Crystal & Symmetry & Functional & Electronic specific heat coefficient C_el/T [mJ/(mol K²)] \\
\hline
Zr-Mn-Sn-Pb compound Zr6MnSnPb & P-6 & PBEsol+DMFT & 28.890 \\